Computed values

Compound, Space group, Method, Result
MgCdCl4, C2/m, MACE-MPA-0+D3(BJ) (machine-learned potential), volume of the unit cell 277.9 Å³; number of atoms in the cell 12; volume per atom 23.16 Å³
TaTi5Fe2, P-4m2, EAM (force field), volume of the conventional unit cell 130.4 Å³; number of formula units Z 1
SrWNiAs2, I-4m2, MACE-MPA-0 (machine-learned potential), unit cell volume (Z = 2) 203.5 Å³; volume per atom 20.35 Å³
CrIr3, Pm-3m, PET-OMat-S (machine-learned potential), cell volume V (4 atoms) 55.65 Å³